Computed values

## FrCm(SO4)2 (P-3)
r2SCAN shifted to the HSE06 gap results
direct absorption onset at α = 1 μm⁻¹: 7.22 eV
calculated absorption threshold measured from the band-gap energy: 0.42 eV
direct absorption onset at α = 10 μm⁻¹: 7.96 eV
direct optical absorption coefficient α at λ = 589 nm: 0.00 per μm
theoretical maximum power conversion efficiency of a 0.5 μm thick solar cell from direct absorption: 0.0 %

## Na2NbPN4 (I-4)
r2SCAN results
Nb 4d orbital occupancy per atom: 3.1
occupied Nb 4d band center relative to the valence band maximum: -3.43 eV
P 3p orbital occupancy per atom: 1.1
occupied P 3p band center relative to the valence band maximum: -5.03 eV
N 2p orbital occupancy per atom: 4.3
occupied N 2p band center relative to the valence band maximum: -2.53 eV